Simulation summary

formula  symmetry  method  result
orthorhombic SrCu<sub>3</sub>Ag<sub>2</sub>  Imm2  WC  unit cell volume 208.5 Å³; number of formula units Z 2; volume per atom 17.37 Å³
monoclinic Y<sub>3</sub>Zn<sub>3</sub>Al  C2/m  r²SCAN  conventional cell volume (Z = 4) 625.2 Å³
zinc-blende aluminum monophosphide  F-43m  PW91  volume of the conventional unit cell 167.0 Å³; number of atoms in the cell 8
CoTi(PO4)2  P-1  r2SCAN+U  unit cell volume (Z = 2) 279.1 Å³
orthorhombic TeSe<sub>3</sub>  Fmmm  MACE-MPA-0 (machine-learned potential)  unit-cell volume (32 atoms) 820.8 Å³
orthorhombic U<sub>4</sub>Co<sub>3</sub>PtSn<sub>2</sub>  Amm2  GGA-PBEsol  volume of the conventional unit cell (Z = 2) 367.7 Å³
monoclinic ZrTi<sub>2</sub>TaN<sub>4</sub>  P2/m  SevenNet-0 (machine-learned potential)  unit cell volume 84.63 Å³; number of atoms in the cell 8
CdSrO₂  Pmmn  HSE  unit cell volume (8 atoms) 119.2 Å³
orthorhombic K<sub>2</sub>CrS<sub>2</sub>  Immm  GGA-PBE  unit-cell volume 255.7 Å³; number of formula units Z 2
A7 elemental antimony  -  GGA-PBEsol  unit cell volume (hexagonal axes) 178.9 Å³; number of atoms in the cell 6
Co4Ni2AlIn5  I4/mmm  PET-OMat-S (machine-learned potential)  unit cell volume (24 atoms) 355.4 Å³
monoclinic In<sub>2</sub>Al<sub>3</sub>P<sub>3</sub>As<sub>2</sub>  Cm  GGA-PBEsol  unit cell volume 464.1 Å³; number of formula units Z 2